Computed values

formula	theory	remark	highest phonon wavenumber at q = 0 (without LO–TO splitting) [1/cm]
CrB-type HfAl	DFT-r2SCAN	without LO-TO splitting	407